DFT results

ordered BiI₀.₅Br₀.₅ (No. 12) was studied in MACE-MPA-0+D3(BJ) (machine-learned potential), where its volume of the unit cell (16 atoms) equals 609.2 Å³.
Within DFT-PBEsol, potassium magnesium hydride (KMgH₃) (No. 221) is found to have a volume of the unit cell of 62.49 Å³, a number of formula units Z of 1 and a volume per atom of 12.50 Å³.
NiPtCoFe (No. 6) was studied in EAM (force field), where its volume of the unit cell (Z = 3) equals 141.2 Å³.
Within MEAM (force field), FeCo (No. 13) is found to have a volume of the unit cell of 91.12 Å³ and a number of formula units Z of 4.
Sn4Cd2SeTe5 (P3m1) was studied in PET-OMat-S (machine-learned potential), where its volume of the unit cell equals 367.6 Å³ and its number of atoms in the cell equals 12.
Within DFT-r2SCAN, Mg2Sc3N4 (R-3m) is found to have a volume of the unit cell (hexagonal axes) of 343.4 Å³, a number of formula units Z of 3 and a volume per atom of 12.72 Å³.
V₂CPb (No. 194) was studied in DFT-PBEsol, where its volume of the unit cell equals 111.5 Å³, its number of formula units Z equals 2 and its volume per atom equals 13.94 Å³.
Within optPBE-vdW, RhLaBN (No. 129) is found to have a volume of the unit cell (8 atoms) of 114.5 Å³.
Within DFT-PBEsol, Ga₂Ru₂La (No. 139) is found to have a volume of the unit cell (Z = 2) of 183.2 Å³.
RhTlF₆ (No. 148) was studied in r2SCAN0, where its volume of the unit cell (hexagonal axes, 24 atoms) equals 323.4 Å³.
C₂Cl₄N₃Sb (No. 63) was studied in rVV10, where its volume of the unit cell (Z = 4) equals 819.7 Å³.
Ga₇Au (No. 225) was studied in HSE12, where its volume of the unit cell (32 atoms) equals 574.8 Å³ and its volume per atom equals 17.96 Å³.
Within DFT-PBEsol, Pd₂P (No. 225) is found to have a volume of the unit cell (Z = 4) of 180.1 Å³.
Sc₃P₂S (No. 71) was studied in DFT-r2SCAN, where its volume of the unit cell equals 221.2 Å³ and its number of atoms in the cell equals 12.
Within HISS, GaCuPd₂ (No. 123) is found to have a volume of the unit cell of 55.24 Å³, a number of atoms in the cell of 4 and a volume per atom of 13.81 Å³.
Within DFT-PBEsol, TlFe₃Te₃ (No. 176) is found to have a volume of the unit cell (14 atoms) of 303.0 Å³.